At the r2SCAN level, B₄Mo₃Ti₃ (space group Amm2) shows a rigidity modulus of 183 GPa and a Young's modulus of elasticity of 442 GPa.